Calculated properties

* WSSe in P-3m1: PBE+D3(BJ) cell volume V 223.1 Å³, number of atoms in the cell 12
* γ-CuBr in F-43m: r²SCAN cell volume V (Z = 4) 180.9 Å³
* TlAlF4 in I4/mcm: PBEsol cell volume V (24 atoms) 329.2 Å³
* LuPa2Sc2Pt5 in Cmcm: r²SCAN cell volume V (40 atoms) 823.6 Å³, volume per atom 20.59 Å³
* SrBi2O6 in P-31m: r2SCAN+D3 cell volume V (Z = 1) 142.4 Å³
* rucklidgeite (PbBi2Te4) in R-3m: rev-vdW-DF2 cell volume V (hexagonal axes) 729.5 Å³, number of formula units Z 3, volume per atom 34.74 Å³
* Si5CGe4 in Imm2: MACE-MPA-0 (machine-learned potential) cell volume V 384.3 Å³, number of formula units Z 2, volume per atom 19.21 Å³
* Hf6ZnAl in Fm-3m: r²SCAN cell volume V 635.8 Å³, number of formula units Z 4
* SrCaHg2Sn2 in P3m1: PET-OMAD-S (machine-learned potential) cell volume V (6 atoms) 159.8 Å³, volume per atom 26.63 Å³
* HfTi in R-3m: PBEsol cell volume V (hexagonal axes) 115.5 Å³, number of atoms in the cell 6
* In2O in Pn-3m: CHGNet 0.3.0 (machine-learned potential) cell volume V (Z = 2) 136.6 Å³
* Pb4Si7C in P3m1: r²SCAN cell volume V 296.1 Å³, number of formula units Z 1